[r²SCAN+rVV10] NaInTe₂ (I4/mcm): phonon entropy S_ph(50 K) = 41.2 J/(mol K), phonon entropy S_ph(100 K) = 90.8 J/(mol K), phonon entropy S_ph(200 K) = 153.6 J/(mol K), phonon entropy S_ph(298 K) = 192.0 J/(mol K), phonon entropy S_ph(600 K) = 261.2 J/(mol K), phonon entropy S_ph(1000 K) = 311.6 J/(mol K)
[DFT (r2SCAN)] Ti₄GaC₂ (Cmcm): phonon entropy S_ph(50 K) = 4.2 J/(mol K), phonon entropy S_ph(100 K) = 25.9 J/(mol K), phonon entropy S_ph(200 K) = 82.6 J/(mol K), phonon entropy S_ph(298 K) = 133.0 J/(mol K), phonon entropy S_ph(600 K) = 240.1 J/(mol K), phonon entropy S_ph(1000 K) = 325.5 J/(mol K)
[DFT (r2SCAN)] Rb2PdH4 (P42/mnm): phonon entropy S_ph(50 K) = 39.2 J/(mol K), phonon entropy S_ph(100 K) = 82.6 J/(mol K), phonon entropy S_ph(200 K) = 137.9 J/(mol K), phonon entropy S_ph(298 K) = 177.1 J/(mol K), phonon entropy S_ph(600 K) = 262.5 J/(mol K), phonon entropy S_ph(1000 K) = 338.1 J/(mol K)
[DFT (r2SCAN)] VRh (Cmmm): phonon entropy S_ph(50 K) = 3.0 J/(mol K), phonon entropy S_ph(100 K) = 15.2 J/(mol K), phonon entropy S_ph(200 K) = 39.8 J/(mol K), phonon entropy S_ph(298 K) = 57.6 J/(mol K), phonon entropy S_ph(600 K) = 91.0 J/(mol K), phonon entropy S_ph(1000 K) = 116.2 J/(mol K)
[DFT (r2SCAN)] V₃Co₂₀B₆ (Fm-3m): phonon entropy S_ph(50 K) = 20 J/(mol K), phonon entropy S_ph(100 K) = 133 J/(mol K), phonon entropy S_ph(200 K) = 409 J/(mol K), phonon entropy S_ph(298 K) = 632 J/(mol K), phonon entropy S_ph(600 K) = 1090 J/(mol K), phonon entropy S_ph(1000 K) = 1450 J/(mol K)
[DFT (r2SCAN)] EuCuSb (P6₃/mmc): phonon entropy S_ph(50 K) = 21.6 J/(mol K), phonon entropy S_ph(100 K) = 56.1 J/(mol K), phonon entropy S_ph(200 K) = 102.0 J/(mol K), phonon entropy S_ph(298 K) = 130.8 J/(mol K), phonon entropy S_ph(600 K) = 182.4 J/(mol K), phonon entropy S_ph(1000 K) = 220.5 J/(mol K)
[r²SCAN+rVV10] ZnSnSbP (I2₁2₁2₁): phonon entropy S_ph(50 K) = 20.8 J/(mol K), phonon entropy S_ph(100 K) = 53.6 J/(mol K), phonon entropy S_ph(200 K) = 106.4 J/(mol K), phonon entropy S_ph(298 K) = 142.0 J/(mol K), phonon entropy S_ph(600 K) = 209.2 J/(mol K), phonon entropy S_ph(1000 K) = 259.6 J/(mol K)
[DFT (r2SCAN)] olivine-type Ca₂GeO₄: phonon entropy S_ph(50 K) = 6.3 J/(mol K), phonon entropy S_ph(100 K) = 30.1 J/(mol K), phonon entropy S_ph(200 K) = 86.1 J/(mol K), phonon entropy S_ph(298 K) = 134.4 J/(mol K), phonon entropy S_ph(600 K) = 239.4 J/(mol K), phonon entropy S_ph(1000 K) = 324.8 J/(mol K)
[r²SCAN+rVV10] RbSb₂F₇ (P2₁/c): phonon entropy S_ph(50 K) = 46 J/(mol K), phonon entropy S_ph(100 K) = 116 J/(mol K), phonon entropy S_ph(200 K) = 230 J/(mol K), phonon entropy S_ph(298 K) = 313 J/(mol K), phonon entropy S_ph(600 K) = 475 J/(mol K), phonon entropy S_ph(1000 K) = 600 J/(mol K)
[r²SCAN+rVV10] Ca₂ZnBiAs (P2₁/m): phonon entropy S_ph(50 K) = 33.0 J/(mol K), phonon entropy S_ph(100 K) = 83.5 J/(mol K), phonon entropy S_ph(200 K) = 155.5 J/(mol K), phonon entropy S_ph(298 K) = 202.5 J/(mol K), phonon entropy S_ph(600 K) = 287.5 J/(mol K), phonon entropy S_ph(1000 K) = 351.0 J/(mol K)
[DFT (r2SCAN)] MgZr₄O₉ (C2/m): phonon entropy S_ph(50 K) = 8 J/(mol K), phonon entropy S_ph(100 K) = 45 J/(mol K), phonon entropy S_ph(200 K) = 144 J/(mol K), phonon entropy S_ph(298 K) = 237 J/(mol K), phonon entropy S_ph(600 K) = 444 J/(mol K), phonon entropy S_ph(1000 K) = 613 J/(mol K)
[r²SCAN+rVV10] CsScGeS₃ (P2₁/m): phonon entropy S_ph(50 K) = 27.6 J/(mol K), phonon entropy S_ph(100 K) = 72.6 J/(mol K), phonon entropy S_ph(200 K) = 148.2 J/(mol K), phonon entropy S_ph(298 K) = 201.6 J/(mol K), phonon entropy S_ph(600 K) = 301.8 J/(mol K), phonon entropy S_ph(1000 K) = 377.4 J/(mol K)
[r²SCAN+rVV10] Cs₃Ho₂Br₉ (R-3c): phonon entropy S_ph(50 K) = 181 J/(mol K), phonon entropy S_ph(100 K) = 363 J/(mol K), phonon entropy S_ph(200 K) = 584 J/(mol K), phonon entropy S_ph(298 K) = 720 J/(mol K), phonon entropy S_ph(600 K) = 960 J/(mol K), phonon entropy S_ph(1000 K) = 1138 J/(mol K)
[r²SCAN+rVV10] Cs₃SbSe₃ (P2₁3): phonon entropy S_ph(50 K) = 100.1 J/(mol K), phonon entropy S_ph(100 K) = 191.8 J/(mol K), phonon entropy S_ph(200 K) = 302.4 J/(mol K), phonon entropy S_ph(298 K) = 370.3 J/(mol K), phonon entropy S_ph(600 K) = 490.7 J/(mol K), phonon entropy S_ph(1000 K) = 579.6 J/(mol K)
[DFT (r2SCAN)] Bi₂Si₃O₉ (P6₃/m): phonon entropy S_ph(50 K) = 27 J/(mol K), phonon entropy S_ph(100 K) = 78 J/(mol K), phonon entropy S_ph(200 K) = 179 J/(mol K), phonon entropy S_ph(298 K) = 263 J/(mol K), phonon entropy S_ph(600 K) = 455 J/(mol K), phonon entropy S_ph(1000 K) = 619 J/(mol K)
[DFT (r2SCAN)] Sr₂TcO₄ (I4/mmm): phonon entropy S_ph(50 K) = 11.2 J/(mol K), phonon entropy S_ph(100 K) = 45.5 J/(mol K), phonon entropy S_ph(200 K) = 112.7 J/(mol K), phonon entropy S_ph(298 K) = 165.9 J/(mol K), phonon entropy S_ph(600 K) = 274.4 J/(mol K), phonon entropy S_ph(1000 K) = 360.5 J/(mol K)